Cd2RbCs2Cl7 (No. 139); r²SCAN+rVV10; V_zz at the Cs nucleus -1.58 ×10²¹ V/m²; EFG asymmetry parameter η at the Cs site 0.00; Cs quadrupolar coupling magnitude 0.131 MHz; highest zero-field quadrupole resonance frequency of the Cs nuclei 0.028 MHz; V_zz at the Rb nucleus 0.49 ×10²¹ V/m²; EFG asymmetry parameter η at the Rb site 0.00
BiCoLa3 (No. 221); r²SCAN+rVV10; V_zz at the Co nucleus 0.00 ×10²¹ V/m²; V_zz at the Bi nucleus 0.00 ×10²¹ V/m²
Mg2Ir2AgZn5 (P4/mbm); DFT (r2SCAN); V_zz at the Mg nucleus -4.15 ×10²¹ V/m²; EFG asymmetry parameter η at the Mg site 0.67; Mg quadrupolar coupling magnitude 20.0 MHz; highest zero-field quadrupole resonance frequency of the Mg nuclei 5.58 MHz; EFG asymmetry parameter η at the Ag site 0.00
C10H16Cu2I2NP (P-1); r²SCAN+rVV10; V_zz at the N nucleus -6.00 ×10²¹ V/m²; EFG asymmetry parameter η at the N site 0.04; N quadrupolar coupling magnitude 2.96 MHz; highest zero-field quadrupole resonance frequency of the N nuclei 2.25 MHz; V_zz at the P nucleus -8.74 ×10²¹ V/m²; EFG asymmetry parameter η at the P site 0.28